Simulation summary

* Rb2SiTe3 (P-1): r2SCAN+rVV10 volume of the conventional unit cell 480.2 Å³, number of atoms in the cell 12
* orthorhombic Ca₄SeS₂Te (Pmmm, no. 47): HSE06 volume of the conventional unit cell 210.8 Å³, number of formula units Z 1, volume per atom 26.35 Å³